{"formula": "LiBiO2", "sg": "Ibam", "xc": "r2SCAN+rVV10", "cell volume (Z = 8) [Å³]": 456.3}
{"formula": "Tl3Al7S12", "sg": "P21", "xc": "r²SCAN", "cell volume V [Å³]": 1093, "number of atoms in the cell": 44, "volume per atom [Å³]": 24.83}